- Hf6Rh7Al16 in Fm-3m: DFT-r2SCAN total DOS at the Fermi energy calculated with SOC 0.53 per eV per atom, SOC-corrected cohesive energy 5.36 eV per atom
- Ca₃Ir₂Ge₄ in C2/m: DFT-r2SCAN total DOS at the Fermi energy calculated with SOC 0.45 per eV per atom
- La₃Ta₂N₆ in I4/mmm: DFT-r2SCAN total DOS at the Fermi energy calculated with SOC 0.16 per eV per atom, SOC-corrected cohesive energy 6.67 eV per atom
- Zr2Fe2Ir2GaAl in P-4m2: DFT-r2SCAN total DOS at the Fermi energy calculated with SOC 0.37 per eV per atom
- La₃PtGa₃ in Imm2: DFT-r2SCAN total DOS at the Fermi energy calculated with SOC 0.96 per eV per atom
- CoPt2Se6 in C2/m: r2SCAN+rVV10 total DOS at the Fermi energy calculated with SOC 0.34 per eV per atom
- Y₃Mg₂Ir₂PtZn in Amm2: DFT-r2SCAN total DOS at the Fermi energy calculated with SOC 0.55 per eV per atom, SOC-corrected cohesive energy 4.70 eV per atom
- Hf₃V₂Al₆ in Pmmn: DFT-r2SCAN total DOS at the Fermi energy calculated with SOC 0.48 per eV per atom, SOC-corrected cohesive energy 4.85 eV per atom
- Sr₂Pt₄AlGe₃ in P4̄m2: DFT-r2SCAN total DOS at the Fermi energy calculated with SOC 0.52 per eV per atom
- La₃Ir₂Ge₄ in C2/m: DFT-r2SCAN total DOS at the Fermi energy calculated with SOC 0.58 per eV per atom
- VPt₂ in Cmcm: DFT-r2SCAN total DOS at the Fermi energy calculated with SOC 0.66 per eV per atom, SOC-corrected cohesive energy 5.53 eV per atom
- Rh₂PdSn in P4/mmm: DFT-r2SCAN total DOS at the Fermi energy calculated with SOC 0.89 per eV per atom
- Au₅SnGe in P4/mmm: DFT-r2SCAN total DOS at the Fermi energy calculated with SOC 0.34 per eV per atom
- Mg₂RhHg₂ in I4/mmm: DFT-r2SCAN total DOS at the Fermi energy calculated with SOC 0.34 per eV per atom
- PaPtCuSi₂ in I4̄m2: DFT-r2SCAN total DOS at the Fermi energy calculated with SOC 0.62 per eV per atom
- Sc₂IrCuGa₄ in Amm2: DFT-r2SCAN total DOS at the Fermi energy calculated with SOC 0.35 per eV per atom